Computed values

DFT-r2SCAN gives strontium monosilicide in #62 a second-order elastic constant C11 of 90.3 GPa, a second-order elastic constant C12 of 25.8 GPa, a second-order elastic constant C13 of 26.0 GPa, a second-order elastic constant C22 of 110 GPa, a second-order elastic constant C23 of 21.3 GPa and a second-order elastic constant C33 of 84.0 GPa. DFT-r2SCAN predicts that SrBiO3 in R3 (remark: without LO-TO splitting) has a maximum zone-center phonon frequency (no LO-TO splitting) of 576 1/cm. DFT-r2SCAN predicts that Mg2Ni3Ir in R-3m has an interband contribution to ε2 at 3 eV of 8.6 and an interband contribution to ε2 at 5 eV of 7.2. r²SCAN+rVV10 predicts that Fd-3m C(110) on F-43m CdS(110) has a shortest nearest-neighbour distance across the interface of 1.85 Å. DFT-r2SCAN predicts that ZrCuGaAl in Pmmm has an interband contribution to ε2 at 3 eV of 16 and an interband contribution to ε2 at 5 eV of 12. DFT-r2SCAN gives O6Pd2Pu in #162 a separation of the two highest valence bands in the VBM spin channel of 0.32 eV. DFT-r2SCAN predicts that PtAuZn2 in P4/mmm has an interband contribution to ε2 at 0.5 eV of 65, an interband contribution to ε2 at 0.75 eV of 46, an interband contribution to ε2 at 1 eV of 28, an interband contribution to ε2 at 1.25 eV of 19, an interband contribution to ε2 at 1.5 eV of 13 and an interband contribution to ε2 at 2 eV of 6.5. r²SCAN+SOC gives neutral Nb on the Ta site (Nb_Ta) (site 1 of 2) in C8NbTa3Ti4 in #2 (supercell of 32 atoms) a density of electronic states g(E) within roughly 0.4 eV on either side of the Fermi level of 0.291 states/eV per atom. DFT-r2SCAN gives As6MgPt in #148 a mass density of 6.57 g/cm3, an energy above the convex hull of competing phases of 388 meV/atom, an E_coh of 3.10 eV/atom and a density of states at the Fermi level of 0.42 per eV per atom. r²SCAN+rVV10 shifted to the HSE06 gap predicts that Cl3O2Rb7 in #139 has a no(589 nm) of 1.59 and a refractive index n in the crystallographic c direction at λ = 589 nm of 1.75. r²SCAN+rVV10 with HSE06 band edges predicts that Zr on In's site in Bi3InSn2Se8 in C2/m has a (+/0) level relative to the valence band maximum of 0.65 eV and a donor ionization energy (+/0) of 0.00 eV. DFT-r2SCAN gives Sn6TmV6 in #191 a L* of 73, an a* value of 2, a CIELAB yellow-blue coordinate b* of 3 and a C* of 3. r²SCAN+rVV10 gives Rb3ScTe6Tm2 in #12 an atomic volume of 35.1 Å³/atom. r²SCAN+rVV10 predicts that C13H12ClN3O4 in #15 has a ΔE_hull of 426 meV/atom, an E_coh of 4.82 eV/atom and a mass density of 1.64 g/cm3. DFT-r2SCAN predicts that Ga3Mg6Pd in #11 has a resistivity–mean free path product along the worst axis of 23.8 ×10⁻¹⁶ Ω m². SCAN+rVV10 predicts that a neutral P interstitial in Al7P4As3 in P1 (28-atom cell) has a calculated occupied-unoccupied gap of 0.266 eV. r²SCAN+rVV10 predicts that PbC10N2H8Br2 in C2/m has an EFG Vzz (Br) of -10.2 ×10²¹ V/m², an EFG asymmetry parameter η at the Br site of 0.43, an absolute value of eQV_zz/h at the bromine nucleus of 76.2 MHz and a highest zero-field quadrupole resonance frequency of the Br nuclei of 39.2 MHz. r²SCAN+U gives Br5KPu in #15 a net spin moment of 0.57 μB/atom. DFT-r2SCAN gives Co2La4Sn5 in #12 a width of the hyperbolic energy window of 0.00 eV, a C* of 2, a lightness L* of 75.5, a red–green coordinate a* of 0.00, a b* (yellowness/blueness) of 2 and a lowest of the three principal plasma energies of 0.72 eV. HSE06+D3(BJ) gives TiTe2 in P63mc (+1.5% biaxial strain in the (0001) plane) a density of electronic states g(E) within roughly 0.2 eV on either side of the Fermi level of 0.338 states/eV per atom, an elastic strain energy of 2.954 meV/atom and an avg. in-plane stress (+ = tension) of 1.248 GPa. DFT-r2SCAN predicts that HfZr6Ti2 in P6/mmm has a reflectivity at 450 nm of 59 %, a reflectivity at 550 nm of 57 %, a reflectivity at 633 nm of 56 % and a reflectivity at 650 nm of 55 %. DFT-r2SCAN gives Al8Cu4Tb in #139 an atomic volume of 15.0 Å³/atom. r²SCAN+SOC gives free holes in As2Ba2Mg2O in #12 a maximum S²σ/τ at 300 K of 15 ×10¹⁰ W/(m K² s), a maximum S²σ/τ at 600 K of 28 ×10¹⁰ W/(m K² s) and a maximum S²σ/τ at 900 K of 40 ×10¹⁰ W/(m K² s). DFT-HSE06 gives F2TeTh in #59 (uniaxially strained by -2.4% along [001], zero transverse strain) (remark: without LO-TO splitting) a maximum zone-center phonon frequency (no LO-TO splitting) of 391 1/cm. DFT-r2SCAN gives a (001) slab of CuNiScSi2 in #119 (terminated by a half layer of Sc, with Si beneath) a vacuum work function of 3.30 eV. DFT-r2SCAN gives BiLi4O6Sc in #5 a first-neighbor distance r(Bi–O) of 2.10 Å, a first-neighbor distance r(Sc–O) of 2.11 Å and a first-neighbor distance r(Li–O) of 2.13 Å. DFT-r2SCAN predicts that SrCoSn2 in Cmcm has an average QTAIM charge of Sr of 1.34 e, an average QTAIM charge of Co of -0.53 e and an average QTAIM charge of Sn of -0.40 e. DFT-PBEsol predicts that Al4N5Sc in #119 has an atomic volume of 11.2 Å³/atom. r²SCAN shifted to the HSE06 gap+SOC gives Tl2ThI2Br4 in C2/m a direct-transition absorption onset at α = 1 × 10⁴ cm⁻¹ of 4.04 eV, a calculated onset–gap separation (E_onset − E_gap) of 0.12 eV, a direct-transition absorption onset at α = 10 × 10⁴ cm⁻¹ of 4.21 eV, an α_direct at λ = 589 nm of 0.00 per μm and a theoretical maximum power conversion efficiency of a 0.5 μm thick solar cell from direct absorption of 0.0 %. DFT-r2SCAN predicts that Nb8Zn in #139 has an EFG Vzz (Zn) of -0.57 ×10²¹ V/m², an EFG asymmetry parameter η at the Zn site of 0.00, an absolute value of eQV_zz/h at the zinc nucleus of 1.69 MHz and a highest zero-field quadrupole resonance frequency of the Zn nuclei of 0.507 MHz. DFT-r2SCAN gives AsGd4Se3 in #166 a shear modulus of 45 GPa and a modulus of elasticity in tension of 114 GPa. r²SCAN+rVV10 gives Au2BiPSr2 in #187 a real part of the dielectric function at 633 nm of 15 and an ε2 at 633 nm of 17.